First-principles data

* SnVS₃ (No. 62), at a temperature of 300 K: r2SCAN+rVV10 median group velocity vg of the heat carriers in the most thermally resistive direction 1.6 km/s, median heat-carrier lifetime in the least thermally conductive direction 16 ps